DFT results

r2SCAN+rVV10 run on Zn2MnTe3 (P3m1) finished: formation energy from the elements = -0.5 eV atom⁻¹
PET-MAD-S 1.6 (machine-learned potential) run on cubic AuGeSb (P2_13) finished: formation energy from the elements = 0.0 eV atom⁻¹
r2SCAN+rVV10 run on orthorhombic Co2Sr2O5 (Ima2) finished: formation energy from the elements = -2.2 eV atom⁻¹
PBE+D3 run on PdCoO2 delafossite finished: formation energy from the elements = -0.9 eV atom⁻¹
optPBE-vdW run on monoclinic ZrGeO4 (Cm) finished: formation energy from the elements = -2.6 eV atom⁻¹
PBEsol run on monoclinic Cd2Ge2AsP3 (C2) finished: formation energy from the elements = -0.1 eV atom⁻¹
HSEsol run on monoclinic Cu15Sr8TlO16 (C2/m) finished: formation energy from the elements = -1.4 eV atom⁻¹
HSE06 run on hexagonal Al5Mo (P-62m) finished: formation energy from the elements = -0.1 eV atom⁻¹
r2SCAN+rVV10 run on monoclinic C10H8N2S2 (P2_1/c) finished: formation energy from the elements = 0.0 eV atom⁻¹
r2SCAN run on monoclinic WIn4O5 (P2_1/c) finished: formation energy from the elements = -1.5 eV atom⁻¹
r2SCAN run on CsC2N5 (C2/c) finished: formation energy from the elements = 0.1 eV atom⁻¹
B3LYP run on orthorhombic Li2ZnAl2C5N10 (C222) finished: formation energy from the elements = -0.5 eV atom⁻¹
TPSS run on orthorhombic Sn4GeSi3 (Amm2) (remark: doubtful: it includes the strain energy of another functional's geometry) finished: formation energy from the elements = 0.1 eV atom⁻¹
r2SCAN run on Cm4Rh3Cu (Pmm2) finished: formation energy from the elements = -0.6 eV atom⁻¹
r2SCAN run on Hf2CrCo3 (R-3m) finished: formation energy from the elements = -0.2 eV atom⁻¹
r2SCAN+U run on orthorhombic WCuBa2O6 (Cmc2_1) finished: formation energy from the elements = -2.5 eV atom⁻¹